r2SCAN+rVV10 gives MoTaSnS₆ (molybdenum tantalum tin sulfide) [Cm] a unit-cell volume (Z = 2) of 362.6 Å³. PBEsol gives intermetallic Ir₄CuPt₃ [Fmm2] a unit-cell volume of 454.3 Å³ and a number of atoms in the cell of 32.